BaCu2Al3 [Cmcm] by r2SCAN+rVV10, harmonic → ratio of the lowest phonon gap's upper edge to its lower (1 if there is no gap) by r2SCAN 1.02, zero-point energy by r2SCAN 36.3 meV per atom, vibrational entropy at 298 K by r2SCAN 181.8 J/(mol K)